Simulation summary

1. K4MnOF4 [No. 11]: r²SCAN magnetization M 0.0 μB per atom
2. NaAgAl2Se4 [No. 82]: r2SCAN+rVV10 magnetization M 0.0 μB per atom